amorphous In48Ga36Sn16 oxide | r2SCAN with HSE06's shift (remark: a learned potential made the glass) | n at 633 nm 2.037
amorphous Zn53Si20Sn19Ga8 oxide | r2SCAN with HSE06's shift (remark: a learned potential made the glass) | n at 633 nm 1.884